Computed values

HfRu2B2 (#139); HSE06; volume of the unit cell (Z = 2): 120.0 Å³
SnSi3O8 (#5); MACE-MPA-0 (machine-learned potential); cell volume V: 407.1 Å³; number of formula units Z: 2
marcasite-type ruthenium diarsenide; vdW-DF3-opt2; cell volume: 101.5 Å³; number of atoms in the cell: 6
Cs2TlNiO4 (#12); r²SCAN+U; conventional cell volume (Z = 4): 679.7 Å³; volume per atom: 21.24 Å³